Calculated properties

Task: estimate the r²SCAN result for orthorhombic ThNi₂P₂ (space group Pnma, No. 62).
Answer: DOS at E_F 0.48 per eV per atom

Task: estimate the r2SCAN + SOC result for electron carriers in trigonal antimony tritelluride (Sb₂Te₃) (space group P3̄m1, No. 164) (remark: The undoped crystal's own electrons and holes change the coefficient by 10 μV/K or more up to 10¹⁸ per cm³ at 300 K, up to 10¹⁹ at 600 K and up to 10²⁰ at 900 K, and the second set's often at heavier doping and lower temperature too. Those values hang on the gap, and on giving electrons and holes the same relaxation time. r2SCAN usually makes a gap too narrow. HSE06 gives these bands a gap of 0.16 eV).
Answer: largest ratio of power factor to scattering time at 300 K with a thermopower of at least 100 μV/K in magnitude 5.4 ×10¹⁰ W/(m K² s)

Task: estimate the r²SCAN result for tetragonal Cu₂HgSiS₄ (space group I4̄2m, No. 121).
Answer: harmonic average of the effective mass of holes over crystal directions 0.464 m0, Voigt–Reuss–Hill shear modulus 30.75 GPa, aggregate Young's modulus Y (VRH) 81.89 GPa, elastic stiffness constant C11 109.6 GPa, elastic stiffness constant C12 70.47 GPa and elastic stiffness constant C13 67.07 GPa

Q: What does PBE0 give for the Sr_La–Hᵢ pair in hexagonal lanthanum(III) oxide (remark: the host may rearrange around Sr_La–H_i(+1))?
A: The E_bind (Sr_La⁰ + Hᵢ⁺ ⇌ (Sr_La–Hᵢ)⁺, positive if bound) is 0.37 eV.

Q: What does PBEsol+DMFT give for Ti6C3S2 (space group C2/m) (-2% biaxial strain in the (100) plane)?
A: The largest local d moment surviving at long times in the paramagnet is 0.082 μB, the max. instantaneous d moment is 1.560 μB and the effective mass enhancement is 1.133.

Q: What does MACE-MPA-0 (machine-learned potential) give for triclinic Na₂YAgI₂Br₄ (space group P1, No. 1)?
A: The mean atomic volume is 35.4 Å^3/atom.

Task: estimate the r²SCAN result for Pd9PtIn2 (space group P4/mmm).
Answer: imaginary part of the interband dielectric function at 0.5 eV 116, imaginary part of the interband dielectric function at 0.75 eV 75, imaginary part of the interband dielectric function at 1 eV 61, imaginary part of the interband dielectric function at 1.25 eV 38, imaginary part of the interband dielectric function at 1.5 eV 28 and imaginary part of the interband dielectric function at 2 eV 17

Task: estimate the r²SCAN result for monoclinic Tl₂Mo₇O₂₂ (space group C2/c, No. 15).
Answer: ΔE(VB1–VB2) 0.00 eV

Q: What does r²SCAN give for Sr4Hf3TiO12 (space group P-1)?
A: The magnetic moment is 0.00 μB per atom.

Task: estimate the r²SCAN result for Nd2CuGe2O8 (space group Cm).
Answer: K_0 103 GPa

Q: What does r2SCAN+rVV10 give for tetragonal V₂Te (space group P4/nmm, No. 129)?
A: The ΔH_f is -0.20 eV per atom.

Q: What does HSE06 give for triclinic Sr₅Ca₃Mn₅Ti₃O₂₄ (space group P1, No. 1)?
A: The computed direct gap E_g^dir is 2.07 eV.

Q: What does r²SCAN give for Ba2Au5Ga2 (space group P4/mmm)?
A: The D(E_F) with spin-orbit interaction is 0.31 per eV per atom.

Q: What does r2SCAN shifted to the HSE06 gap give for monoclinic RbAg₂PSeS₃ (space group Cm, No. 8)?
A: The computed onset energy in excess of the band gap E_g is 1.10 eV, the optical absorption edge at 10 μm⁻¹ (direct transitions only) is 3.38 eV, the α_direct at λ = 589 nm is 0.00 per μm and the η_max of an ideal 0.5 μm thick solar cell (direct transitions only) is 2.3 %.

Task: estimate the r2SCAN shifted to the HSE06 gap result for trigonal K₂PtC₂ (space group P3̄m1, No. 164).
Answer: real part of the refractive index at 589 nm with the electric field perpendicular to c 2.05 and n_c(589 nm) 4.11

Q: What does r²SCAN give for rhombohedral HfZr₃V₈ (space group R3m, No. 160)?
A: The bulk resistivity times mean free path along the axis where the product is largest is 13.7 ×10⁻¹⁶ Ω m² and the transport spin polarization P_t is 11 %.